Calculated properties

C8H24Al2N2 in P21/c
functional: r2SCAN+D3(BJ)
remark: doubtful: two programs disagree under rVV10
unit cell volume: 633.2 Å³
number of atoms in the cell: 72

Tb3SnB in Pm-3m
functional: DFT (r2SCAN)
unit cell volume: 127.0 Å³
number of atoms in the cell: 5

RbTa2N3 in P-3m1
functional: DFT (r2SCAN)
unit cell volume: 79.38 Å³
number of formula units Z: 1

CaPtIn5 in P4/mmm
functional: DFT (r2SCAN)
conventional cell volume: 166.1 Å³
number of atoms in the cell: 7